DFT results

m-hafnia, S_O-La_Hf pair by HSE06 (remark: the host may rearrange around La_Hf–S_O(+7); La_Hf–S_O(+7) may not be converged; a level of La_Hf–S_O may be missing; shallow levels aren't counted) -> highest stable charge 7 e
cubic indium(III) oxide, V_In-F_O pair by HSE06 (remark: the host may rearrange around F_O–v_In(+2); shallow levels aren't counted) -> highest stable charge 2 e
β-Si3N4 in P63/m, C on N's site next to Si on N's site by HSE06 (remark: the host may rearrange around C_N–Si_N(+4); C_N–Si_N(+4) may not be converged; shallow levels aren't counted) -> highest stable charge 4 e
silicon (Si), Cl_i-S_Si pair by HSE06 (remark: shallow levels aren't counted) -> highest stable charge 1 e, lowest stable charge 0 e